Calculated properties

MgNbZnNi (F-43m)
functional: r²SCAN
unit cell volume: 237.9 Å³
number of formula units Z: 4

Au4In3Sb (Cmmm)
functional: MACE-MPA-0 (machine-learned potential)
remark: doubtful: it relaxed to a cell whose proportions differ from the given one's by over 8%
volume of the conventional unit cell: 380.8 Å³
number of formula units Z: 2

NdNiBN (P4/nmm)
functional: r²SCAN+rVV10
unit cell volume: 98.40 Å³
number of atoms in the cell: 8

Y3ScAu4 (P4/mmm)
functional: HSE
unit cell volume: 178.4 Å³
number of atoms in the cell: 8

Rh3Co7 (Amm2)
functional: GGA-PBEsol
volume of the conventional unit cell (20 atoms): 230.6 Å³
volume per atom: 11.53 Å³

Pb2Mg2SeTe3 (Pmmm)
functional: GGA-PBEsol
cell volume: 230.1 Å³
number of formula units Z: 1

NaFeO2 (Fd-3m)
functional: r²SCAN+U
cell volume (Z = 8): 599.0 Å³

CoPt3GeSi3 (Pm)
functional: MACE-MPA-0 (machine-learned potential)
volume of the conventional unit cell (8 atoms): 117.8 Å³
volume per atom: 14.72 Å³

CoPtPd6Si8 (Pm)
functional: GGA-PBEsol
unit cell volume: 226.8 Å³
number of formula units Z: 1

Ra3BiMn3N3 (Fmmm)
functional: r²SCAN
cell volume (Z = 8): 1805 Å³

Cs3KS2 (Imm2)
functional: r²SCAN
conventional cell volume: 721.4 Å³
number of formula units Z: 2
volume per atom: 60.12 Å³

CaV2B2O7 (R-3c)
functional: PBE+U
cell volume V (hexagonal axes, 72 atoms): 1079 Å³
volume per atom: 14.99 Å³

Zr3S4Te2 (P3m1)
functional: DFT-LDA
unit cell volume: 210.5 Å³
number of formula units Z: 1

HfWN (Cm)
functional: r²SCAN
unit cell volume (18 atoms): 242.0 Å³

CeRhPd2 (P4/mmm)
functional: r²SCAN
conventional cell volume (Z = 1): 68.48 Å³

Ruddlesden-Popper Sr2MnO4
functional: SevenNet-l3i5 (machine-learned potential)
remark: not the ground state
unit-cell volume (14 atoms): 187.6 Å³

TbCr2Si2 (I4/mmm)
functional: r²SCAN
cell volume: 170.0 Å³
number of atoms in the cell: 10

In4PAs2Sb (I-42m)
functional: r²SCAN+D3(BJ)
cell volume V: 462.0 Å³
number of atoms in the cell: 16

Sr2Pt3Cu (R-3m)
functional: r²SCAN
volume of the unit cell (hexagonal axes): 350.1 Å³
number of atoms in the cell: 18
volume per atom: 19.45 Å³

Sr2Zn4Sn3Ge (P-4m2)
functional: r²SCAN
volume of the unit cell: 233.6 Å³
number of formula units Z: 1
volume per atom: 23.36 Å³

AgTePSe (R3m)
functional: GGA-PBEsol
volume of the conventional unit cell (hexagonal axes, 12 atoms): 321.4 Å³
volume per atom: 26.79 Å³

Mg2SSe (Cm)
functional: PET-OMAD-S (machine-learned potential)
conventional cell volume: 582.8 Å³
number of atoms in the cell: 24

D024 TiPd3 (P63/mmc)
functional: r²SCAN
unit-cell volume (16 atoms): 236.2 Å³

W2MoO9 (Cmmm)
functional: GGA-PBEsol
conventional cell volume (24 atoms): 357.7 Å³